Simulation summary

Lu3RuO7 (Amm2)
functional: r2SCAN shifted to the HSE06 gap
calculated onset above band gap: 0.06 eV
onset of direct absorption at 10 per μm: 2.94 eV
direct absorption at 589 nm: 0.00 per μm
efficiency of an ideal solar cell 0.5 μm thick by direct absorption: 12.5 %

Hg2TlCsSe4 (I222)
functional: r2SCAN+rVV10 shifted to the HSE06 gap
calculated onset above band gap: 0.22 eV
onset of direct absorption at 10 per μm: 2.79 eV
direct absorption at 589 nm: 0.19 per μm
efficiency of an ideal solar cell 0.5 μm thick by direct absorption: 16.1 %